Computed values

compound & symmetry & case & functional & remark & result & observed \\
\hline
Nd$_2$CN$_3$Cl & Cmmm & gap: HSE06, wavelength: 589, thickness: 500 & an independent-particle absorption spectrum (r2SCAN+rVV10, shifted to HSE06's gap) & 4f levels left out & calculated height of the onset of absorption above the band gap 0.80 eV; refractive index at 589 nm 2.28; birefringence at 589 nm 0.109 & - \\
Mg4Te3Se & P-4m2 & - & an independent-particle absorption spectrum (r2SCAN, shifted to G0W0's gap) & - & calculated height of the onset of absorption above the band gap 0.06 eV; birefringence at 589 nm 0.011; refractive index at 589 nm 2.20 & - \\
MoYO$_3$ & Pnma & gap: HSE06, wavelength: 633, thickness: 200 & an independent-particle absorption spectrum (r2SCAN+U, shifted to HSE06's gap) & - & calculated height of the onset of absorption above the band gap 0.30 eV; refractive index at 633 nm 2.34; birefringence at 633 nm 0.101 & - \\
Zn9Ga4Te11 & Cm & gap: HSE06, wavelength: 589, thickness: 500 & an independent-particle absorption spectrum (r2SCAN, shifted to HSE06's gap) & - & calculated height of the onset of absorption above the band gap 0.10 eV; refractive index at 589 nm 3.30; birefringence at 589 nm 0.197 & - \\
AlBe$_8$Mg$_2$LiN$_8$ & C2/m & gap: HSE06, wavelength: 589, thickness: 500 & an independent-particle absorption spectrum (r2SCAN, shifted to HSE06's gap) & - & calculated height of the onset of absorption above the band gap 1.43 eV; refractive index at 589 nm 2.08; birefringence at 589 nm 0.088 & - \\
HP-Bi$_2$O$_3$ & - & - & an independent-particle absorption spectrum (r2SCAN, shifted to HSE06's gap) & - & calculated height of the onset of absorption above the band gap 0.16 eV; birefringence at 589 nm 0.045; refractive index at 589 nm 2.56 & Bi2O3 (P21/c): refractive index 2.48 (at 580 nm) \\